{"formula": "Cs2SiH6", "sg": "Fm-3m", "case": "+2% uniaxial strain along [001], other dimensions held", "xc": "DFT-HSE06", "mean nearest-neighbour distance [Å]": 1.933, "minimum first-shell coordination distance d_min of Si [Å]": 1.608, "longest Si bond length in the first coordination shell [Å]": 1.609}
{"formula": "CaLa2Ni4Ga2", "sg": "No. 12", "case": "(0 0 1) facet, 8.0 Å slab", "xc": "DFT-r2SCAN", "mean nearest-neighbour distance [Å]": 2.558, "extent of the slab's atomic coordinates along the surface normal [Å]": 6.172, "shortest interatomic distance d_min [Å]": 2.418}
{"formula": "Pb2HgS2I2", "sg": "C2/m", "case": "(010) surface, 6.6 Å film", "xc": "DFT-HSE06", "mean nearest-neighbour distance [Å]": 2.680, "extent of the slab's atomic coordinates along the surface normal [Å]": 4.978, "shortest interatomic distance d_min [Å]": 2.325}
{"formula": "AuPd3", "sg": "No. 139", "case": "same cell size and shape as AuCu3", "xc": "DFT-r2SCAN", "mean nearest-neighbour distance [Å]": 2.641, "average nearest-neighbor distance at the 12-coordinate Pd site [Å]": 2.642}
{"formula": "AuAg2Sn", "sg": "I-4m2", "case": "(100) surface, 8.6 Å film", "xc": "DFT-r2SCAN", "mean nearest-neighbour distance [Å]": 2.841, "extent of the slab's atomic coordinates along the surface normal [Å]": 7.143, "shortest interatomic distance d_min [Å]": 2.804}
{"formula": "KSbF6", "sg": "Fm-3m", "case": "+1.5% uniaxial strain along [001], other dimensions held", "xc": "DFT-PBEsol", "mean nearest-neighbour distance [Å]": 1.996, "minimum first-shell coordination distance d_min of F [Å]": 1.907, "longest F bond length in the first coordination shell [Å]": 1.908}
{"formula": "Nb2HfC3", "sg": "No. 71", "case": "same cell size and shape as Nb2TiC3", "xc": "DFT-r2SCAN", "mean nearest-neighbour distance [Å]": 2.212, "average nearest-neighbor distance at the 6-coordinate Hf site [Å]": 2.226}
{"formula": "VWIrPt", "sg": "Pmmm", "case": "on the lattice of VWIrNi", "xc": "DFT-r2SCAN", "mean nearest-neighbour distance [Å]": 2.632, "average nearest-neighbor distance at the 12-coordinate Pt site [Å]": 2.660}
{"formula": "Al3BNAs3", "sg": "No. 8", "case": "same cell size and shape as Ga3BNAs3", "xc": "DFT-r2SCAN", "mean nearest-neighbour distance [Å]": 2.044}
{"formula": "Rh3Si", "sg": "No. 140", "case": "(1 0 1) facet, 8.6 Å slab", "xc": "DFT-r2SCAN", "mean nearest-neighbour distance [Å]": 2.393, "extent of the slab's atomic coordinates along the surface normal [Å]": 6.877, "shortest interatomic distance d_min [Å]": 2.345}
{"formula": "MgPt5Pd2", "sg": "I4/mmm", "case": "(100) surface, 7.8 Å film", "xc": "DFT-r2SCAN", "mean nearest-neighbour distance [Å]": 2.708, "extent of the slab's atomic coordinates along the surface normal [Å]": 6.273, "shortest interatomic distance d_min [Å]": 2.677}
{"formula": "Ru7Pt", "sg": "No. 42", "case": "+2% [010] uniaxial strain, lateral dimensions fixed", "xc": "DFT-r2SCAN", "mean nearest-neighbour distance [Å]": 2.678, "minimum first-shell coordination distance d_min of Ru [Å]": 2.670, "longest Ru bond length in the first coordination shell [Å]": 2.735}
{"formula": "Zr4GaSnC2", "sg": "No. 187", "case": "(11-20) facet, 5.0 Å slab", "xc": "DFT-r2SCAN", "mean nearest-neighbour distance [Å]": 2.344, "extent of the slab's atomic coordinates along the surface normal [Å]": 3.249, "shortest interatomic distance d_min [Å]": 2.146}
{"formula": "WNi8", "sg": "No. 139", "case": "+2.4% [100] uniaxial strain, lateral dimensions fixed", "xc": "DFT-r2SCAN", "mean nearest-neighbour distance [Å]": 2.482, "minimum first-shell coordination distance d_min of W [Å]": 2.495, "longest W bond length in the first coordination shell [Å]": 2.547}
{"formula": "CoVS3", "sg": "No. 11", "case": "(1 0 0) facet, 11.6 Å slab", "xc": "DFT-r2SCAN", "mean nearest-neighbour distance [Å]": 2.223, "extent of the slab's atomic coordinates along the surface normal [Å]": 11.25, "shortest interatomic distance d_min [Å]": 2.120}
{"formula": "HfPt2S2Se4", "sg": "No. 12", "case": "sheet, 1 ML", "xc": "HSE06+D3", "mean nearest-neighbour distance [Å]": 2.471, "thickness d from the bottommost to the topmost atom [Å]": 3.131, "lattice parameter a [Å]": 3.651, "b [Å]": 18.31}
{"formula": "TiSn2PtSe8", "sg": "No. 10", "case": "same cell size and shape as ZrSn2PtSe8", "xc": "HSE06+D3", "mean nearest-neighbour distance [Å]": 2.566, "average nearest-neighbor distance at the 6-coordinate Ti site [Å]": 2.602}
{"formula": "LuCoH6", "sg": "R-3m", "case": "on the lattice of LaCoH6", "xc": "DFT-r2SCAN", "mean nearest-neighbour distance [Å]": 1.644, "average nearest-neighbor distance at the 12-coordinate Lu site [Å]": 2.491}
{"formula": "kesterite Cu2ZnSnSe4", "sg": "I-4", "case": "-3% uniaxial strain along [100], other dimensions held", "xc": "DFT-r2SCAN", "mean nearest-neighbour distance [Å]": 2.415, "minimum first-shell coordination distance d_min of Zn [Å]": 2.438, "longest Zn bond length in the first coordination shell [Å]": 2.439}
{"formula": "Ga4P2AsSb", "sg": "No. 156", "case": "+3% equibiaxial strain in (0001), other strain components zero", "xc": "DFT-r2SCAN", "mean nearest-neighbour distance [Å]": 2.450, "minimum first-shell coordination distance d_min of P [Å]": 2.378, "longest P bond length in the first coordination shell [Å]": 2.486}
{"formula": "Tl3AgH4", "sg": "Imm2", "case": "on the lattice of Cs3AgH4", "xc": "DFT-r2SCAN", "mean nearest-neighbour distance [Å]": 2.146, "average distance from the Tl site to its first coordination shell [Å]": 3.048}
{"formula": "Sc3Hf2ZrRu3Ir3", "sg": "No. 44", "case": "-2.25% equibiaxial strain in (010), other strain components zero", "xc": "DFT-r2SCAN", "mean nearest-neighbour distance [Å]": 2.731, "minimum first-shell coordination distance d_min of Sc [Å]": 2.728, "longest Sc bond length in the first coordination shell [Å]": 2.785}
{"formula": "SrPt2CuSi2", "sg": "No. 164", "case": "(10-10) facet, 3.6 Å slab", "xc": "DFT-r2SCAN", "mean nearest-neighbour distance [Å]": 2.485, "extent of the slab's atomic coordinates along the surface normal [Å]": 2.387, "shortest interatomic distance d_min [Å]": 2.257}
{"formula": "AuRh", "sg": "No. 187", "case": "same cell size and shape as IrRh", "xc": "DFT-r2SCAN", "mean nearest-neighbour distance [Å]": 2.695, "average nearest-neighbor distance at the 12-coordinate Au site [Å]": 2.705}
{"formula": "Hf3VN4", "sg": "P-6m2", "case": "on the lattice of Hf3NbN4", "xc": "DFT-r2SCAN", "mean nearest-neighbour distance [Å]": 2.238, "average nearest-neighbor distance at the 6-coordinate V site [Å]": 2.189}
{"formula": "Cu2CdGeSe4", "sg": "No. 82", "case": "same cell size and shape as Cu2ZnGeSe4", "xc": "DFT-HSE06", "mean nearest-neighbour distance [Å]": 2.397, "average nearest-neighbor distance at the 4-coordinate Cd site [Å]": 2.589}
{"formula": "Al2VO5", "sg": "No. 63", "case": "(0 1 0) facet, 9.3 Å slab", "xc": "DFT-r2SCAN", "mean nearest-neighbour distance [Å]": 1.802, "extent of the slab's atomic coordinates along the surface normal [Å]": 8.415, "shortest interatomic distance d_min [Å]": 1.691}
{"formula": "TiAlSi", "sg": "No. 63", "case": "same cell size and shape as TiGaSi", "xc": "DFT-r2SCAN", "mean nearest-neighbour distance [Å]": 2.569, "average nearest-neighbor distance at the 12-coordinate Al site [Å]": 2.833}
{"formula": "ScFe6Ge4", "sg": "No. 166", "case": "120° magnetically ordered state", "xc": "DFT-PBEsol", "mean nearest-neighbour distance [Å]": 2.443}
{"formula": "Mg5Pt3", "sg": "No. 140", "case": "(1 0 1) facet, 9.4 Å slab", "xc": "DFT-r2SCAN", "mean nearest-neighbour distance [Å]": 2.632, "extent of the slab's atomic coordinates along the surface normal [Å]": 8.683, "shortest interatomic distance d_min [Å]": 2.534}
{"formula": "chalcopyrite CdSnP2", "sg": "I-42d", "case": "+3.6% shear strain between [110] and [001]", "xc": "DFT-HSE06", "mean nearest-neighbour distance [Å]": 2.523, "minimum first-shell coordination distance d_min of P [Å]": 2.502, "longest P bond length in the first coordination shell [Å]": 2.594}
{"formula": "Zr4NiCu", "sg": "I422", "case": "(100) surface, 6.5 Å film", "xc": "DFT-r2SCAN", "mean nearest-neighbour distance [Å]": 2.628, "extent of the slab's atomic coordinates along the surface normal [Å]": 4.904, "shortest interatomic distance d_min [Å]": 2.540}